Calculated properties

MnMgN$_2$ in #166 / r2SCAN / unit-cell volume (hexagonal axes) 108.6 Å³ / number of atoms in the cell 12
HoIrF7 in P21 / r2SCAN / volume of the unit cell 252.2 Å³ / number of formula units Z 2
AlMo$_2$C MAX phase in #194 / r2SCAN / unit cell volume 105.7 Å³ / number of formula units Z 2
AuRb$_2$H$_5$ in #107 / r2SCAN / unit cell volume (Z = 2) 316.6 Å³
ScTlF$_4$ in #15 / r2SCAN / volume of the conventional unit cell 393.1 Å³ / number of atoms in the cell 24
Li$_4$O in #164 / r2SCAN / unit cell volume 1099 Å³ / number of atoms in the cell 80 / volume per atom 13.74 Å³
PdFeP in #129 / r2SCAN / unit cell volume (Z = 2) 79.02 Å³
HfIn$_2$SiO$_7$ in #8 / MACE-MPA-0+D3(BJ) (machine-learned potential) / cell volume V 303.0 Å³ / number of formula units Z 2 / volume per atom 13.77 Å³
TaRbSI$_2$Cl$_2$ in #5 / PET-OMAD-S (machine-learned potential) / unit cell volume (Z = 2) 474.6 Å³
Mo$_2$TaNb in #65 / AM05 / unit-cell volume (8 atoms) 130.7 Å³ / volume per atom 16.33 Å³
Si$_5$GeC$_4$ in #44 / PBEsol / cell volume (20 atoms) 236.3 Å³ / volume per atom 11.82 Å³
Ga$_2$In$_2$AsP$_3$ in #6 / LDA / volume of the unit cell 182.4 Å³ / number of atoms in the cell 8